First-principles data

r²SCAN+rVV10 with HSE06 band edges gives a hydrogen interstitial defect in Ba₂TiS₄ (P2₁/m, No. 11) (at the allowed chemical potentials that minimize its formation energy) a formation energy with Fermi level at valence band top (charge +1) of -0.22 eV, a formation energy with Fermi level at valence band top (charge 0) of 2.25 eV and a formation energy with Fermi level at valence band top (charge -1) of 3.93 eV.
r²SCAN+SOC predicts that Ba₅In (P4/mmm, No. 123) (-2.4% (100) biaxial strain) has a volume of 55 Å³ per atom.